| Formula | Space group | Theory | ΔH_f [eV/atom] |
|---|---|---|---|
| Sr₃GeN₃ | No. 148 | DFT (r2SCAN) | -0.80 |